First-principles data

Within r2SCAN and r2SCAN+rVV10, AlPSe$_4$ (P$\bar{4}$2c) is found to have a static k value of 7.

Ba$_2$GeO$_4$ (I4/mmm) was studied in DFT (r2SCAN), where its static k value equals 35.

Within DFT (r2SCAN), KNa$_2$BO$_3$ (Pmmn) is found to have a static k value of 6.

Within r2SCAN and r2SCAN+rVV10, Ca3AsCl3 (Pm-3m) is found to have a static k value of 9.

Cd1 Mo1 O6 P1 (No. 14) was studied in r2SCAN+U and HSE06, where its static k value equals 10.

Within r2SCAN and r2SCAN+rVV10, CuC$_2$N$_3$ (Cmcm) is found to have a static k value of 6.

GeInF$_5$ (C2/c) was studied in DFT (PBEsol) (remark: doubtful: it relaxed to a cell whose proportions differ from the given one's by over 8%), where its static k value equals 10.

Within DFT (PBEsol), Cs$_2$K$_2$ZnAs$_2$ (R$\bar{3}$m) (remark: doubtful) is found to have a static k value of 9.

Experiment gives ZrO2 (P42/nmc) a static permittivity of 26 (tetragonal, ceramic, 298 K, at 100 kHz). Within HSE06+D3, ZrO$_2$ (P4$_2$/nmc) is found to have a static k value of 38.

LiTaIrAl (F$\bar{4}$3m) (+4.5% (001) biaxial strain, out-of-plane dimension fixed) was studied in r2SCAN+D3(BJ), where its static k value equals 36.

diaspore-type GaO(OH) was studied in DFT (r2SCAN), where its static k value equals 10.

Within DFT (r2SCAN), Bi$_2$MgTiO$_6$ (P1) is found to have a static k value of 36.

Ba$_3$NbAs$_3$O (Pnma) was studied in r2SCAN and r2SCAN+rVV10, where its static k value equals 14.

Within DFT (r2SCAN), Ba$_3$(AsO$_4$)$_2$ (R$\bar{3}$m) is found to have a static k value of 18.

Hf$_3$ZrO$_8$ (P$\bar{4}$3m) was studied in DFT (PBEsol), where its static k value equals 33.

Al$_2$CO (Pna2$_1$) was studied in DFT (r2SCAN), where its static k value equals 11.